Computed values

formula  symmetry  system  functional  remark  result
La₅O₂NS₄  C2/m  vacant La site (Va_La), site 4i at 0.27 0 0.21  HSE06  -  (−/3−) defect level above the top of the valence band 0.59 eV; (−/3−) defect level below the bottom of the conduction band 1.69 eV
baddeleyite-type HfO₂  -  N-vacancy pair (N_O–Va_O)  PBE0  at or just beyond a band edge in HSE06  (2−/3−) defect level above the top of the valence band 6.22 eV; (2−/3−) defect level below the bottom of the conduction band 0.23 eV
Dy2O3  P-3m1  N on O's site, site 1a at 0 0 0  r2SCAN with HSE06 band edges  4f levels left out  acceptor ionization energy (0/−) 2.10 eV; (0/−) defect level below the bottom of the conduction band 3.65 eV
orthorhombic-I ZrO₂  -  Cr incorporated on the Zr sublattice (Cr_Zr)  r2SCAN with HSE06 band edges  -  (−/2−) defect level above the top of the valence band 4.50 eV; (−/2−) defect level below the bottom of the conduction band 0.88 eV
ilmenite-type LiNbO3  R-3  Nb on Li's site  DD-RSH-CAM  further charges may be stable  (2−/3−) defect level above the top of the valence band 5.57 eV; (2−/3−) defect level below the bottom of the conduction band 1.27 eV; (3−/4−) defect level above the top of the valence band 6.01 eV; (3−/4−) defect level below the bottom of the conduction band 0.84 eV
SnS2  R-3m  S vacancy, site 6c at 0 0 0.14  r2SCAN+rVV10 with HSE06 band edges  further charges may be stable  (2+/+) defect level above the top of the valence band 1.31 eV; (2+/+) defect level below the bottom of the conduction band 0.96 eV; (+/0) defect level above the top of the valence band 1.39 eV; donor ionization energy (+/0) 0.88 eV
pyrochlore-type Sc₂Si₂O₇  -  Ni incorporated on the Sc sublattice (Ni_Sc)  HSE06  -  acceptor ionization energy (0/−) 0.76 eV; (0/−) defect level below the bottom of the conduction band 4.92 eV; (−/2−) defect level above the top of the valence band 4.86 eV; (−/2−) defect level below the bottom of the conduction band 0.81 eV
Sr₄Cu₂O₇  P2₁/c  vacant O site (Va_O), site 4e at 0.0 0.51 0.77  HSE06  further charges may be stable  (+/0) defect level above the top of the valence band 1.46 eV; donor ionization energy (+/0) 0.71 eV
6H-ZnS  -  antisite Zn on the S sublattice (Zn_S), site 2b at 1/3 2/3 0.96  HSE06  further charges may be stable  (2+/+) defect level above the top of the valence band 1.86 eV; (2+/+) defect level below the bottom of the conduction band 1.53 eV; (+/0) defect level above the top of the valence band 2.06 eV; donor ionization energy (+/0) 1.33 eV; acceptor ionization energy (0/−) 2.92 eV; (0/−) defect level below the bottom of the conduction band 0.47 eV
YAgSe₂  P2₁2₁2₁  Br incorporated on the Se sublattice (Br_Se), site 4a at 0.23 0.59 0.73  r2SCAN with HSE06 band edges  -  (+/0) defect level above the top of the valence band 2.00 eV; donor ionization energy (+/0) 0.05 eV
Sc₃GaTe₆  Cmc2₁  Si incorporated on the Ga sublattice (Si_Ga)  HSE06  -  (+/−) defect level above the top of the valence band 0.88 eV; (+/−) defect level below the bottom of the conduction band 0.17 eV
NaS₂  I4̄2d  F incorporated on the S sublattice (F_S), site 16e at 0.03 0.25 0.3  DD-RSH-CAM  further charges may be stable  (+/0) defect level above the top of the valence band 0.45 eV; donor ionization energy (+/0) 3.65 eV; acceptor ionization energy (0/−) 1.91 eV; (0/−) defect level below the bottom of the conduction band 2.18 eV
c-In₂O₃  -  C-vacancy pair (C_O–Va_O)  r2SCAN  C_O–v_O(+6) may not be converged; the host may rearrange around C_O–v_O(+4)  (6+/4+) defect level above the top of the valence band 0.63 eV
InGaO₃  R3̄  vacant O site (Va_O)  DD-RSH-CAM  further charges may be stable  (2+/+) defect level above the top of the valence band 3.60 eV; (2+/+) defect level below the bottom of the conduction band 0.89 eV; (+/0) defect level above the top of the valence band 3.69 eV; donor ionization energy (+/0) 0.79 eV
Mg2Si2AsP3  C2  Mg vacancy  r2SCAN with HSE06 band edges  -  (−/2−) defect level above the top of the valence band 0.96 eV; (−/2−) defect level below the bottom of the conduction band 0.97 eV
Ba5Se4S  Immm  F on S's site  DD-RSH-CAM  -  (+/0) defect level above the top of the valence band 3.45 eV; donor ionization energy (+/0) 0.04 eV
Sn₃GeO₈  Immm  Sn self-interstitial (Snᵢ)  DD-RSH-CAM  further charges may be stable  (4+/2+) defect level above the top of the valence band 2.73 eV; (4+/2+) defect level below the bottom of the conduction band 1.47 eV; (2+/+) defect level above the top of the valence band 4.12 eV; (2+/+) defect level below the bottom of the conduction band 0.08 eV; (+/0) defect level above the top of the valence band 4.18 eV; donor ionization energy (+/0) 0.02 eV
Cs₅BiMo₄O₁₆  C2/c  vacant O site (Va_O), site 8f at 0.0 0.08 0.58  DD-RSH-CAM  further charges may be stable  (2+/+) defect level above the top of the valence band 3.86 eV; (2+/+) defect level below the bottom of the conduction band 2.77 eV; (+/0) defect level above the top of the valence band 5.10 eV; donor ionization energy (+/0) 1.54 eV
alpha-PbO2-type GeO₂  Pbcn  S incorporated on the O sublattice (S_O)  r2SCAN with HSE06 band edges  further charges may be stable  (3+/2+) defect level above the top of the valence band 0.42 eV; (3+/2+) defect level below the bottom of the conduction band 3.56 eV; (2+/0) defect level above the top of the valence band 2.10 eV; (2+/0) defect level below the bottom of the conduction band 1.88 eV
Cd₃ZnTe₄  I4̄2m  Te self-interstitial (Teᵢ)  HSE06  -  (+/0) defect level above the top of the valence band 0.33 eV; donor ionization energy (+/0) 1.38 eV
monazite-type BiPO4  P21/c  interstitial O  HSE06  -  (2+/0) defect level above the top of the valence band 1.13 eV; (2+/0) defect level below the bottom of the conduction band 4.20 eV; (0/2−) defect level above the top of the valence band 2.77 eV; (0/2−) defect level below the bottom of the conduction band 2.56 eV
P₂Te₂O₉  Cc  Sn incorporated on the Te sublattice (Sn_Te), site 4a at 0.03 0.47 0.06  r2SCAN with HSE06 band edges  further charges may be stable  acceptor ionization energy (0/−) 3.21 eV; (0/−) defect level below the bottom of the conduction band 1.86 eV; (−/2−) defect level above the top of the valence band 3.27 eV; (−/2−) defect level below the bottom of the conduction band 1.80 eV
LiNb3O8  Cmcm  interstitial Li  DD-RSH-CAM  further charges may be stable  (+/0) defect level above the top of the valence band 5.17 eV; donor ionization energy (+/0) 0.59 eV
Be₂Si₂As₃P  C2  Nb incorporated on the Si sublattice (Nb_Si)  HSE06  -  (+/0) defect level above the top of the valence band 0.33 eV; donor ionization energy (+/0) 1.27 eV; acceptor ionization energy (0/−) 1.20 eV; (0/−) defect level below the bottom of the conduction band 0.41 eV